First-principles data

BaNdCdPSe2 (Cmcm)
functional: r2SCAN
volume of the unit cell: 684.5 Å³
number of formula units Z: 4

monoclinic Ti2SnS5 (P21/m)
functional: r2SCAN+rVV10
volume of the unit cell (16 atoms): 354.6 Å³
volume per atom: 22.16 Å³

tetragonal Pb2HfNbO6 (P4/mmm)
functional: PBE
volume of the unit cell (Z = 1): 140.3 Å³

monoclinic Pd4CuAu (C2/m)
functional: r2SCAN
volume of the unit cell (12 atoms): 178.8 Å³